formula & symmetry & case & functional & remark & result \\
\hline
Hf6GaBi2 & P-62m & - & PBEsol + spin-orbit coupling & - & unscreened plasma energy ħω_pl 1.9 eV; root mean square electron velocity on the Fermi surface 0.32 ×10⁶ m/s; ħω_ln 11 meV; α²F(ω)/ω-weighted RMS phonon energy 14 meV; λ⟨(ħω)²⟩ 30 meV²; phonon energy at 50% of the integrated e-ph coupling strength λ 13 meV \\
Ca3Pt3Ga8 & Immm, no. 71 & - & DFT (r2SCAN) & - & imaginary part of the interband dielectric function at 3 eV 14; imaginary part of the interband dielectric function at 5 eV 6.3 \\
Sr2Nb5O9 & P4/mmm, no. 123 & migration of the O vacancy, path: the easiest that leads in all three directions & r²SCAN on a learned potential's paths & - & activation energy for migration in all three dimensions 2.63 eV \\
Ti3Cu2 & I4/mmm, no. 139 & cell parameters taken from Zr3Cu2 & hybrid DFT (HSE06) & - & minimum optical phonon frequency ω_min at the Γ point (imaginary modes negative) 96.32 cm⁻¹ \\
Ba2RhBiN & P4/mmm, no. 123 & - & r²SCAN+rVV10 & - & electric field gradient Vzz at Ba 12.9 ×10²¹ V/m²; EFG asymmetry (Ba) 0.42; magnitude of e²qQ/h at the Ba site 73.3 MHz; highest Ba NQR frequency 37.7 MHz; electric field gradient Vzz at Rh -18.5 ×10²¹ V/m²; EFG asymmetry (Rh) 0.00 \\
LaYTeO6 & P-31c & - & DFT (r2SCAN) & - & volume 14.9 Å³/atom \\
MgTi2C & R3m & - & rev-vdW-DF2 & - & formation enthalpy -0.50 eV/atom \\
CsNaLiNiO2 & I-4m2, no. 119 & - & PBEsol+DMFT & - & largest persistent d-electron local moment in the paramagnet 0.977 Bohr magnetons; maximum equal-time d-shell moment 1.129 Bohr magnetons \\
glassy Se-Ge-Sb (35 at.% Ge and 20 at.% Sb, balance Se) & - & - & DFT (r2SCAN) & a learned potential made the glass & static k value 22.803 \\
GdOCl & P4/nmm, no. 129 & - & optB86b-vdW+U+SOC & - & largest local spin magnetic moment μ_spin 6.803 Bohr magnetons; magnitude of the largest atomic orbital magnetic moment 0.009 Bohr magnetons \\
MgPbSe2 & Pmn21, no. 31 & - & B3PW91 & - & volume 27.6 Å³/atom \\
Ba2IrCuCd4 & Amm2 & - & DFT-PBEsol & - & volume 24.6 Å³/atom \\